First-principles data

half-Heusler LuPtSb (space group F-43m), at 600 K
functional: r²SCAN
median free path ℓ of the phonons that carry heat: 18 nm
v_median of heat-carrying phonons: 1.9 km s⁻¹
median τ_ph (heat carriers): 8.5 ps